DFT results

Compound  Space group  Case  Method  Remark  Magnetic moment [μB/atom]  experiment
Mg2MnNi3 intermetallic  P63/mmc  (10-10) surface, slab thickness = 12.7 Å  HSE  -  0.9  -
Ba3Zn2 intermetallic  P4/mmm  -  r²SCAN  -  0.0  -
ScHf2Co3  P4/mmm  -  r²SCAN  -  0.4  -
titanium ruthenium sulfide (TiRuS3)  R3c  -  r2SCAN+rVV10  -  0.0  -
Co5Si3  Cmmm  -  r2SCAN-L  -  0.1  -
AuBe5-type Ni5U  -  -  r²SCAN  -  0.0  -
europium iridium phosphide (EuIr2P2)  P3221  -  r²SCAN  -  0.0  -
P2TeSe2  C2/m  -  r2SCAN+rVV10  -  0.0  -
filled skutterudite Fe4CeP12  Im-3  -  r2SCAN-L  -  0.0  -
europium copper selenide (Eu3Cu2Se4)  P3  -  r²SCAN  the magnetic order is undecided  2.3  -
rhombohedral LaFeO3  R-3c  -3% uniaxial strain along [0001], other dimensions held  r2SCAN+rVV10  -  0.9  unstrained LaFeO3 (orthorhombic perovskite, Pnma): saturation moment per atom = 0.0088 μB (single crystal, in a saturating field, weak ferromagnetic moment of canted antiferromagnet, bulk)
melilite-type CoBa2Si2O7  -  -  r2SCAN+U  -  0.0  -